Zn(H2PO4)2·2H2O (P21/c)
functional: HSE06 hybrid DFT
calculated bandgap in the monolayer limit: 6.77 eV

Nb3Br8 (triniobium octabromide) (R-3m)
functional: HSE06 hybrid DFT
calculated bandgap in the monolayer limit: 1.20 eV

YI2Cl (C2/m)
functional: HSE06 hybrid DFT
calculated bandgap in the monolayer limit: 4.17 eV

C12H12Br2CdN2O2 (P-1)
functional: r2SCAN+rVV10
calculated bandgap in the monolayer limit: 2.84 eV
calculated monolayer direct band gap: 2.87 eV

Mg2NiBr6 (C2/m)
functional: HSE06 hybrid DFT
calculated bandgap in the monolayer limit: 3.68 eV

K2Pt(OH)6 (P-3)
functional: HSE06 hybrid DFT
calculated bandgap in the monolayer limit: 5.04 eV

WS2 (tungsten disulfide) (P63/mmc)
functional: HSE06 hybrid DFT
calculated bandgap in the monolayer limit: 2.31 eV

NiV2Se6 (C2/m)
functional: r2SCAN+rVV10
calculated bandgap in the monolayer limit: 0.00 eV